Within r2SCAN meta-GGA, Sn₆Au₂Co [P2₁/c] is found to have a unit cell volume (18 atoms) of 408.4 Å³ and a volume per atom of 22.69 Å³.

Within r2SCAN meta-GGA, NiFe₂ [Immm] is found to have a unit cell volume (Z = 2) of 69.30 Å³.